Computed values

Task: estimate the r²SCAN+rVV10 shifted to the HSE06 gap result for CdH3I3S (space group Pm, no. 6).
Answer: refractive index at 589 nm (at 6° from a) 2.01, refractive index at 589 nm (along b) 2.10 and refractive index at 589 nm (nearly perpendicular to the ab plane) 2.16

Task: estimate the r²SCAN+rVV10 shifted to the HSE06 gap result for Tl2BaPuBr8 (space group P2/m).
Answer: refractive index at 589 nm (at 25° from c) 1.92, refractive index at 589 nm (at 12° from a) 2.01 and refractive index at 589 nm (along b) 2.20

Task: estimate the r²SCAN+rVV10 shifted to the HSE06 gap result for Cl4LaNa (space group C2/c, no. 15).
Answer: refractive index at 589 nm (at 8° from c) 1.75, refractive index at 589 nm (nearly perpendicular to the bc plane) 1.78 and refractive index at 589 nm (along b) 1.79

Q: What does r²SCAN shifted to the HSE06 gap give for AuIrS2 (space group P2/c, no. 13)?
A: The refractive index at 589 nm (along b) is 3.84, the refractive index at 589 nm (at 27° from c) is 4.19 and the refractive index at 589 nm (at 35° from a) is 4.46.

Q: What does r²SCAN shifted to the HSE06 gap give for CaIrO6Te (space group P-31c, no. 163)?
A: The refractive index at 589 nm (across c) is 2.50 and the refractive index at 589 nm (along c) is 2.20.

Q: What does r²SCAN shifted to the HSE06 gap give for Ca2CeP4Zr (space group P2/m, no. 10)?
A: The refractive index at 589 nm (along a) is 3.10, the refractive index at 589 nm (along b) is 3.32 and the refractive index at 589 nm (perpendicular to the ab plane) is 3.17.

Q: What does r²SCAN+rVV10 shifted to the HSE06 gap give for C12H12CoN4O4 (space group C2/c, no. 15)?
A: The refractive index at 589 nm (at 10° from c) is 1.63, the refractive index at 589 nm (along b) is 1.72 and the refractive index at 589 nm (nearly perpendicular to the bc plane) is 1.88.

As measured, I2Sr (Pbca) has a refractive index of 2.05 (at 435 nm, Eu-doped) and a refractive index of 2.05 (at 435 nm, Eu-doped scintillator, at emission maximum).
Q: What does r²SCAN+rVV10 shifted to the HSE06 gap give for I2Sr (space group Pnma, no. 62)?
A: The refractive index at 589 nm (along a) is 1.99, the refractive index at 589 nm (along b) is 1.97 and the refractive index at 589 nm (along c) is 2.00.